Computed values

[GGA-PBEsol] CoSn (P21/m) (remark: doubtful: it relaxed to a cell whose proportions differ from the given one's by over 8%): unit cell volume (4 atoms) = 62.38 Å³, volume per atom = 15.60 Å³
[WC] LiLaTe2 (R-3m): cell volume (hexagonal axes) = 364.7 Å³, number of atoms in the cell = 12, volume per atom = 30.39 Å³
[MACE-MPA-0 (machine-learned potential)] ordered Hf0.5Ti0.5O2 (P-4m2): cell volume (6 atoms) = 64.26 Å³
[PET-OMat-S (machine-learned potential)] Hf5Zn (P4/mmm): unit cell volume (6 atoms) = 126.7 Å³, volume per atom = 21.11 Å³
[r2SCAN+U] CrV3O8 (Cm): unit cell volume (Z = 2) = 272.4 Å³, volume per atom = 11.35 Å³
[r²SCAN] Ag6AsPS8 (Pm): unit cell volume (16 atoms) = 352.7 Å³
[HSE] Pt5PbGe (P4/mmm): volume of the unit cell (7 atoms) = 117.0 Å³
[HSE] ScHfO2 (P63/mmc): unit cell volume = 90.56 Å³, number of formula units Z = 2
[HSE06+D3] CuBr (P63/mmc): unit-cell volume = 89.88 Å³, number of formula units Z = 2, volume per atom = 22.47 Å³
[B3LYP] rock-salt RbF: cell volume = 188.7 Å³, number of atoms in the cell = 8
[r²SCAN] Ge3Si4 (R3m): volume of the unit cell (hexagonal axes) = 889.7 Å³, number of formula units Z = 6
[r²SCAN] Ti6V6Mn2Cu (Fmmm): volume of the conventional unit cell (60 atoms) = 844.0 Å³
[r²SCAN] Li3Ta8Ir8Al3Sn5 (Cm): cell volume V (Z = 2) = 940.7 Å³, volume per atom = 17.42 Å³
[r2SCAN-L] A15 Nb3Al (Pm-3n): unit-cell volume (8 atoms) = 139.4 Å³
[SCAN+rVV10] TiNbMo4 (P-3m1): unit cell volume = 94.76 Å³, number of formula units Z = 1
[r2SCAN+rVV10] Bi2CrSbS6 (P21/c): conventional cell volume = 936.8 Å³, number of formula units Z = 4